r²SCAN predicts that defect chalcopyrite Al2HgSe4 has a principal component of the electric field gradient at the selenium site of -15.4 ×10²¹ V/m² and an EFG asymmetry parameter η at the Se site of 0.12.
PET-MAD-S 1.6 (machine-learned potential) predicts that Cd2AgMgTe4 (space group Ama2) (in the MgAgZn2Te4 lattice) has a VRH shear modulus G of 5.39 GPa, a modulus of elasticity (Hill average) of 15.70 GPa, a Poisson's ratio (Hill) of 0.457, a longitudinal sound velocity vl (polycrystalline) of 3.382 km/s, an aggregate shear-wave velocity VS of 0.953 km/s and a Debye temperature ΘD from the average sound velocity of 103.7 K.
r²SCAN+rVV10 gives C7H18N2O6 (space group P21) a number of electrons in occupied 2p states per N atom of 3.5 and a normalized first moment of the occupied N 2p projected density of states about the VBM of -7.16 eV.
r²SCAN predicts that In2AgCa8 (space group C2/m) has a colour parameter L* of 80, an a* coordinate in CIELAB color space of 1, a CIELAB yellow-blue coordinate b* of 0.00 and a colour coordinate C* (CIELAB) of 1.
r²SCAN+rVV10 gives AlGaMnSe4 (space group I-4) a number of electrons in occupied 4p states per Se atom of 4.7 and a normalized first moment of the occupied Se 4p projected density of states about the VBM of -2.34 eV.
GW (G0W0@r²SCAN) gives Zn2Ge2As3P (space group C2) a calculated minimum direct energy gap of 1.37 eV, a Z_VBM of 0.77, a quasiparticle weight at the conduction band minimum of 0.78, a bandgap calculated with spin–orbit coupling (SOC) of 1.31 eV and a calculated minimum direct band gap with spin-orbit coupling of 1.31 eV.
r²SCAN gives YbAuCd (space group Pnma) a bulk modulus B of 70 GPa.
r²SCAN with spin–orbit coupling predicts that negative charge carriers (e⁻) in CuBiOTe (space group P4/nmm) (remark: The undoped crystal's own electrons and holes change the coefficient by 10 μV/K or more up to 10²⁰ per cm³ at 300 K, up to 10²⁰ at 600 K and up to 10²¹ at 900 K, and the second set's often at heavier doping and lower temperature too. Those values, of which some even have their sign reversed, hang on the overlap, and on giving electrons and holes the same relaxation time. r2SCAN can close a real gap. HSE06 gives these bands a gap of 0.20 eV) has a largest ratio of power factor to scattering time at 600 K with a thermopower of at least 100 μV/K in magnitude of 32 ×10¹⁰ W/(m K² s) and a largest ratio of power factor to scattering time at 900 K with a thermopower of at least 100 μV/K in magnitude of 49 ×10¹⁰ W/(m K² s).
r²SCAN predicts that BiPd8P2 (space group C2/m) has a bandgap calculated with spin–orbit coupling (SOC) of 0.00 eV.
HSE06 predicts that Co3NiO8 (space group R-3m) has a calculated monolayer bandgap Eg of 2.46 eV.
r²SCAN predicts that Be3Pt4Ta (space group P4/mmm) has an EFG asymmetry parameter η at the Ta site of 0.00.
PET-OMat-S+D3(BJ) (machine-learned potential) gives MoWS4 (space group P-6m2) ((0001) plane strained biaxially by +4.5%) a volume per atom of 19 A^3/atom.